Calculated properties

crystal, symmetry, method, remark, result
NaLi2AcBi2, "P-3m1, trigonal", SCAN, -, volume of the unit cell (6 atoms) 162.2 Å³
ZnSn3S4, R-3m, GGA-PBE, -, volume of the unit cell (hexagonal axes) 547.3 Å³; number of formula units Z 3
Ti3Ge2Si, "P63/mmc, hexagonal", PET-OMAD-S (machine-learned potential), -, volume of the unit cell (12 atoms) 200.7 Å³
Tl2CuBeCl6, "P21/m, monoclinic", r²SCAN+rVV10, -, volume of the unit cell 497.2 Å³; number of atoms in the cell 20
UFeS3, "Cmcm, orthorhombic", r2SCAN meta-GGA, doubtful: the cell isn't fully relaxed, volume of the unit cell 382.8 Å³; number of atoms in the cell 20
ordered Mg0.625Zn0.375Se, "R3m, rhombohedral", MACE-MPA-0 (machine-learned potential), -, volume of the unit cell (hexagonal axes) 982.9 Å³; number of atoms in the cell 48
AgCuHgSiTe4, I-4, PET-OMat-S (machine-learned potential), -, volume of the unit cell 488.6 Å³; number of formula units Z 2
Ti3Pd2Zn, "Pmmm, orthorhombic", r2SCAN meta-GGA, -, volume of the unit cell 92.46 Å³; number of atoms in the cell 6; volume per atom 15.41 Å³
AgAl, "Pm-3m, cubic", PET-OMat-S (machine-learned potential), -, volume of the unit cell 33.50 Å³; number of atoms in the cell 2
CaMg4Sc, P-6m2, PET-OMat-S (machine-learned potential), -, volume of the unit cell 308.0 Å³; number of atoms in the cell 12
Ga2B2P3Sb, "R3m, rhombohedral", HSE06 hybrid DFT, -, volume of the unit cell (hexagonal axes) 420.1 Å³; number of atoms in the cell 24
Co3NiAl6, "Amm2, orthorhombic", GGA-PBEsol, -, volume of the unit cell 243.7 Å³; number of atoms in the cell 20